Simulation summary

r2SCAN+rVV10 gives C4H4O2N2 [P-1] a unit cell volume of 213.6 Å³, a number of atoms in the cell of 24 and a volume per atom of 8.900 Å³. PBEsol gives Cs₂TaSCl₅ [#107] a cell volume (Z = 2) of 542.9 Å³. PBEsol gives Sr₄AgAu₃Bi₄ [#8] a cell volume (Z = 2) of 680.8 Å³. PET-OMat-S (machine-learned potential) predicts that Pd₅Zn₆ [#12] has a unit-cell volume of 335.9 Å³ and a number of atoms in the cell of 22.